DFT results

| Formula | Symmetry | Functional | Result |
|---|---|---|---|
| AlAu2Mg | Fm-3m | N12 | cell volume V (16 atoms) 265.8 Å³; volume per atom 16.61 Å³ |
| CuW2Ta2 | I4/mmm | r²SCAN | unit cell volume 159.3 Å³; number of atoms in the cell 10 |
| Ga3CuGd2 | P3m1 | r²SCAN | cell volume V (6 atoms) 121.2 Å³ |
| CdHgTe2 | Pmc21 | DFT-LDA | unit cell volume 267.4 Å³; number of formula units Z 2 |
| IrO2 | P42/mnm | GGA-PBE | volume of the conventional unit cell 64.87 Å³; number of formula units Z 2 |
| AgNi4Zr | F-43m | r²SCAN | cell volume (24 atoms) 311.8 Å³; volume per atom 12.99 Å³ |
| Re3CrCaNa3B8P16 | R3m | HSE | unit-cell volume (hexagonal axes) 1358 Å³; number of atoms in the cell 96; volume per atom 14.15 Å³ |
| AgSb3 | P4/mmm | PET-OMat-S (machine-learned potential) | volume of the conventional unit cell 101.7 Å³; number of atoms in the cell 4 |
| GaInPSb | P3m1 | PET-MAD-S 1.6 (machine-learned potential) | unit cell volume 218.3 Å³; number of formula units Z 2 |
| TiMnLiO4 | Imma | r²SCAN | unit cell volume (28 atoms) 294.0 Å³ |
| V2TiHfO8 | Cm | MACE-MPA-0 (machine-learned potential) | conventional cell volume 308.4 Å³; number of atoms in the cell 24 |
| Tl2Ga2Se3Te | R3m | r²SCAN+rVV10+SOC | unit cell volume (hexagonal axes) 691.4 Å³; number of formula units Z 3 |
| Ge7Sn | P3m1 | GFN1-xTB (tight binding) | cell volume V 201.8 Å³; number of formula units Z 1 |
| ZrV2B6 | P6/mmm | r²SCAN | conventional cell volume (Z = 1) 78.09 Å³ |
| KP3 | I4/mcm | DFT-LDA | unit cell volume 429.6 Å³; number of formula units Z 4; volume per atom 26.85 Å³ |
| Ag5Zn2Fe3O10 | C2/m | PBE+U | cell volume V 512.8 Å³; number of formula units Z 2 |
| SnGaCuS4 | I-4 | r²SCAN | cell volume V 308.0 Å³; number of formula units Z 2 |
| Zn5CdMgTe7 | R3m | r²SCAN | unit cell volume (hexagonal axes) 1268 Å³; number of atoms in the cell 42 |
| Al4CuRh2 | P4/mmm | GGA-PBEsol | unit cell volume 101.6 Å³; number of formula units Z 1; volume per atom 14.51 Å³ |
| AuK2Sb | Cmcm | GGA-PBE | volume of the unit cell 562.6 Å³; number of atoms in the cell 16 |
| W2Ta2TiB4C3 | P-6m2 | GGA-PBEsol | volume of the unit cell 115.8 Å³; number of atoms in the cell 12 |
| NiGaSn | F-43m | SevenNet-l3i5 (machine-learned potential) | unit cell volume 215.1 Å³; number of formula units Z 4; volume per atom 17.93 Å³ |
| Al3ErC3 | Pnma | r²SCAN | unit cell volume 344.7 Å³; number of atoms in the cell 28 |
| Ni2LaCaAs2 | P-3m1 | r²SCAN | unit-cell volume (6 atoms) 119.4 Å³ |